## IrO₂ (iridium oxide) in P4₂/mnm
PBEsol results
room-temperature resistivity: 8.0 μΩ-cm
measured: resistivity 49 μΩ cm (rutile, 300 K)

## HfZrCO in P4/mmm
PBEsol results
room-temperature resistivity: 20.5 μΩ-cm